Compound; Symmetry; Functional; Remark; Result
Sr2Cu2SbAs; Imma; PBEsol; -; "unit cell volume 553.6 Å³; number of formula units Z 4"
Al2InGa2As5; Cm; PBEsol; -; "conventional cell volume 474.8 Å³; number of atoms in the cell 20"
PdPt5Ag2; Immm; rMS-RPBEl; -; unit cell volume (16 atoms) 245.1 Å³
Ba2Sc2CAs2; P-6m2; SevenNet-l3i5 (machine-learned potential); -; "volume of the unit cell 188.1 Å³; number of atoms in the cell 7"
ThNi2Be2C; I4/mmm; r²SCAN; -; conventional cell volume (Z = 2) 154.0 Å³
B2CO; Pmn21; r²SCAN; -; volume of the conventional unit cell (Z = 2) 57.52 Å³
Zr4Ti4CdAg3; I4mm; PBEsol; -; "volume of the conventional unit cell 449.9 Å³; number of formula units Z 2"
Zr5Al3; P63/mcm; r2SCAN+rVV10; -; "conventional cell volume 331.0 Å³; number of formula units Z 2; volume per atom 20.69 Å³"
Bi4CuSnIr7Se11; R3; r2SCAN+rVV10; -; unit cell volume (hexagonal axes, Z = 3) 1441 Å³
Pd2Au; Immm; EAM (force field); -; "unit cell volume 92.75 Å³; number of formula units Z 2"
Zr4SiC2; Cmcm; vdW-DF3-opt2; -; unit cell volume (Z = 4) 447.1 Å³
CsH2I; Pmmn; r²SCAN; -; volume of the conventional unit cell (Z = 2) 253.6 Å³
In6Al3GaP10; C2; PBEsol; doubtful: it relaxed to a cell whose proportions differ from the given one's by over 8%; "conventional cell volume 930.6 Å³; number of formula units Z 2"
Mg3SnPb2S3Se3; Cm; PET-OMat-S (machine-learned potential); -; unit-cell volume (Z = 2) 567.1 Å³
chalcopyrite AgGaS2; I-42d; r2SCAN+rVV10; -; "conventional cell volume 339.4 Å³; number of atoms in the cell 16"
RuB; I41md; PET-OMAD-S (machine-learned potential); -; unit cell volume (Z = 4) 79.68 Å³
Hf2MoRu; P4/mmm; vdW-DF-cx; -; conventional cell volume (Z = 1) 68.77 Å³
Pr2NiFeO6; P21/c; r2SCAN+U; -; "unit cell volume 234.2 Å³; number of atoms in the cell 20"
Ba4SiCl4; C2/m; PET-MAD-S 1.6 (machine-learned potential); -; volume of the unit cell (18 atoms) 725.9 Å³
Sn6Se2S3; C2; PBEsol; -; unit-cell volume (22 atoms) 540.5 Å³
TiNbN; P4/nmm; HSE06; -; "unit cell volume 75.49 Å³; number of atoms in the cell 6"
La2O2Te; I4/mmm; HSE06+D3; -; volume of the unit cell (10 atoms) 212.4 Å³
TiRh2Ga; I4/mmm; LAK; -; "cell volume V 117.2 Å³; number of atoms in the cell 8"
WCoB; Pnma; r²SCAN; -; "cell volume V 121.0 Å³; number of formula units Z 4"